Simulation summary

At the DFT-LDA level, Sb in P4/mmm shows a cell volume of 28.39 Å³, a number of atoms in the cell of 1 and a volume per atom of 28.39 Å³.

At the DFT (PBEsol) level, V2Ag2MgBaO8 in P-3, no. 147 shows a unit-cell volume of 186.2 Å³ and a number of formula units Z of 1.

According to r2SCAN meta-GGA, Nb3Ta5N6 in C2/m, no. 12 has a cell volume of 330.3 Å³, a number of formula units Z of 2 and a volume per atom of 11.80 Å³.

At the r2SCAN meta-GGA level, SnGa2Ti5 in I4/mcm, no. 140 shows a unit cell volume of 559.0 Å³, a number of formula units Z of 4 and a volume per atom of 17.47 Å³.

According to r2SCAN meta-GGA, lithium zinc antimonide (LiZnSb) in P4/nmm, no. 129 has a cell volume of 125.0 Å³ and a number of atoms in the cell of 6.

At the r2SCAN meta-GGA level, In2NiAg in P-6m2, no. 187 shows a cell volume V (4 atoms) of 73.28 Å³.

According to HISS, AuNi2La3 in P4/mmm, no. 123 has a volume of the unit cell of 143.3 Å³, a number of formula units Z of 1 and a volume per atom of 23.88 Å³.

At the r²SCAN0 level, Cs2BeCl4 in Pnma shows a cell volume of 867.2 Å³, a number of atoms in the cell of 28 and a volume per atom of 30.97 Å³.

According to DFT (PBEsol), AuTi4C2As in P-6m2, no. 187 has a cell volume V (8 atoms) of 105.8 Å³.

At the r²SCAN+rVV10 level, Au2CuRb3S3 in P2_1/m, no. 11 shows a unit cell volume of 552.2 Å³ and a number of atoms in the cell of 18.

At the HSE06+D3(BJ) level, Mo4Se6TeS in P1, no. 1 shows a volume of the conventional unit cell (12 atoms) of 237.5 Å³.

According to PET-OMat-S (machine-learned potential), MoZrSi in Pnma, no. 62 has a unit-cell volume of 203.6 Å³ and a number of formula units Z of 4.